Simulation summary

Ru-Zn compound Ru₃Zn (P6̄m2, No. 187)
functional: HSE06
cell volume V: 53.69 Å³
number of atoms in the cell: 4

CdIn (P-6m2)
functional: LDA
volume of the unit cell (Z = 1): 44.87 Å³

Sc3SbSe2Te4 (Pm)
functional: HSE06+D3
cell volume V: 285.0 Å³
number of formula units Z: 1

TaNbO5 (Pmn21)
functional: MACE-MPA-0 (machine-learned potential)
unit-cell volume (Z = 2): 202.2 Å³

Mo₂P (molybdenum phosphide) (I4/mcm, No. 140)
functional: PBEsol
unit cell volume (Z = 4): 165.6 Å³

GeCoSi (F4̄3m, No. 216)
functional: PET-OMat-S (machine-learned potential)
volume of the conventional unit cell (12 atoms): 167.7 Å³
volume per atom: 13.97 Å³

Mn₅As₄ (manganese arsenide) (Cmc2₁, No. 36)
functional: r2SCAN
unit cell volume (36 atoms): 623.9 Å³
volume per atom: 17.33 Å³

Sr-Zn-Ga compound Sr₃Zn₂Ga₄ (P6̄m2, No. 187)
functional: r2SCAN
unit cell volume: 461.9 Å³
number of atoms in the cell: 18

cubic perovskite SrRuO₃
functional: r2SCAN
conventional cell volume (Z = 1): 61.10 Å³

GeI₄ (I4̄3m, No. 217)
functional: rev-vdW-DF2
conventional cell volume: 490.2 Å³
number of atoms in the cell: 10

TiHfMn4 (P-3m1)
functional: SevenNet-0 (machine-learned potential)
unit cell volume: 161.4 Å³
number of formula units Z: 2
volume per atom: 13.45 Å³

NaLiNb₂O₆ (sodium lithium niobium oxide) (R3, No. 146)
functional: MACE-MPA-0 (machine-learned potential)
unit cell volume (hexagonal axes): 359.7 Å³
number of atoms in the cell: 30

Sr₂Ga₆O₁₁ (strontium gallium oxide) (Pnnm, No. 58)
functional: PBE0
volume of the conventional unit cell: 981.2 Å³
number of atoms in the cell: 76

Fe-Co-Pt-Ni compound Fe₂CoPtNi₄ (Pmmm, No. 47)
functional: EAM (force field)
unit-cell volume: 90.74 Å³
number of formula units Z: 1

RbVCl₃ (rubidium vanadium chloride) (P6₃/mmc, No. 194)
functional: MACE-MPA-0 (machine-learned potential)
remark: not the ground state
unit cell volume (Z = 2): 266.6 Å³

Nb2Mo2CN3 (P3m1)
functional: PET-MAD-S 1.6 (machine-learned potential)
unit cell volume: 84.60 Å³
number of atoms in the cell: 8
volume per atom: 10.57 Å³